First-principles data

Crystal; Space group; Functional; Heat of formation [eV/atom]
MgSnSe (magnesium tin selenide); Imm2, #44; r2SCAN+rVV10; -0.92
Co2Zn intermetallic; I4/mmm, #139; r²SCAN; 0.01
NaLiGeTeO6; R3, #146; PBEsol; -1.67
InYAuAg; F-43m; r²SCAN; -0.62
LaCu3O6 (lanthanum copper oxide); P21/m, #11; r²SCAN; -1.40
Tl4CdBr6 (thallium cadmium bromide); P4/mnc, #128; r2SCAN+rVV10; -0.99
Sc6SbSe2S3; C2/m, #12; r²SCAN; -1.83
K2CaYbP2; P-4m2; r2SCAN+rVV10; -0.96